Calculations on SrGa3Al (I4mm) with MACE-MPA-0 (machine-learned potential) yield a unit cell volume of 219.5 Å³ and a number of atoms in the cell of 10.
With r²SCAN, we obtain for Rb2PbO3 (Cmc21) a volume of the conventional unit cell (Z = 4) of 490.1 Å³.
With r²SCAN, we obtain for AlCdInO4 (R3m) a cell volume V (hexagonal axes) of 256.7 Å³ and a number of atoms in the cell of 21.
With HSE06, we obtain for Sr3Ga2S6 (I4/mmm) a volume of the conventional unit cell (Z = 2) of 525.2 Å³ and a volume per atom of 23.87 Å³.
With PET-MAD-S 1.6 (machine-learned potential), we obtain for TaSi3C4 (P3m1) a unit-cell volume of 180.5 Å³ and a number of atoms in the cell of 16.
Calculations on Na2AlBZrO6 (R3m) with MACE-MPA-0 (machine-learned potential) yield a cell volume V (hexagonal axes, Z = 3) of 430.1 Å³.
Calculations on monoclinic gadolinium oxide with HSE06 yield a unit cell volume (Z = 6) of 434.5 Å³.
Calculations on SrNiSn3 (I4mm) with r²SCAN yield a conventional cell volume of 245.3 Å³ and a number of atoms in the cell of 10.
With r2SCAN+U, we obtain for NiSeO4·H2O (C2/c) a volume of the conventional unit cell (Z = 4) of 373.3 Å³.
With r²SCAN, we obtain for Ti2B (R-3m) a unit cell volume (hexagonal axes, Z = 3) of 128.4 Å³ and a volume per atom of 14.26 Å³.
Calculations on Cs2LiDyBr6 (P4/mmm) with PET-OMat-S (machine-learned potential) yield a volume of the conventional unit cell of 359.2 Å³, a number of formula units Z of 1 and a volume per atom of 35.92 Å³.
Calculations on C14H12N2S4 (P-1) with r2SCAN+D3(BJ) yield a cell volume V (Z = 1) of 348.4 Å³.
Calculations on Ba2NAt (R-3m) with r2SCAN+rVV10 yield a cell volume (hexagonal axes, 12 atoms) of 387.8 Å³.
Calculations on Pb2HgS2Se (P-3m1) with r²SCAN yield a volume of the unit cell (6 atoms) of 152.9 Å³ and a volume per atom of 25.49 Å³.
With r²SCAN, we obtain for Pt2RhCu5 (I4/mmm) a unit-cell volume (16 atoms) of 205.5 Å³.
With PBEsol, we obtain for Os2N (P63/mmc) a conventional cell volume (6 atoms) of 67.11 Å³.
Calculations on VSe (vanadium monoselenide) (P63/mmc) with r²SCAN (remark: not the ground state) yield a volume of the unit cell (Z = 2) of 77.06 Å³ and a volume per atom of 19.26 Å³.
With r2SCAN+rVV10, we obtain for Ca4NH5 (P-3m1) a conventional cell volume of 146.3 Å³ and a number of atoms in the cell of 10.
With HISS, we obtain for In2AsN (P4/mmm) a volume of the unit cell of 70.12 Å³ and a number of formula units Z of 1.
Calculations on Sc4Si7 (P-6m2) with r²SCAN yield a cell volume of 185.6 Å³, a number of formula units Z of 1 and a volume per atom of 16.87 Å³.
With PBEsol, we obtain for CdIn2Se3S (P1) a conventional cell volume of 192.3 Å³ and a number of formula units Z of 1.
Calculations on Hf2SnO6 (P-31m) with HSE06 yield a cell volume V of 109.1 Å³ and a number of atoms in the cell of 9.
With rev-vdW-DF2, we obtain for V2WTa2C5 (R-3m) a cell volume (hexagonal axes, 30 atoms) of 303.5 Å³.
Calculations on Sc2Ni2Cu (Immm) with r²SCAN yield a conventional cell volume (10 atoms) of 152.1 Å³.
With PBEsol, we obtain for Pt4Co2PdNi (Amm2) a cell volume of 215.5 Å³ and a number of formula units Z of 2.
With LDA, we obtain for Hg4SnSeTe4 (R3m) a unit cell volume (hexagonal axes, Z = 3) of 791.8 Å³.
Calculations on K2EuSiSe5 (P21/c) with PBE yield a cell volume V (Z = 4) of 1055 Å³.
With vdW-DF2, we obtain for La2C2P4ClF (Pm) a unit-cell volume (Z = 1) of 237.6 Å³.
With PBEsol, we obtain for Sc3IrPt2 (C2/m) a volume of the unit cell of 203.6 Å³, a number of atoms in the cell of 12 and a volume per atom of 16.97 Å³.
With r2SCAN+rVV10, we obtain for SrSnAs2 (I-42d) a unit-cell volume of 474.4 Å³, a number of formula units Z of 4 and a volume per atom of 29.65 Å³.
Calculations on TlCu4Se3 (P4/mmm) with r²SCAN yield a unit cell volume (Z = 1) of 155.4 Å³.
Calculations on Hg3Te2I2 (I213) with r²SCAN yield a cell volume V (28 atoms) of 1043 Å³ and a volume per atom of 37.24 Å³.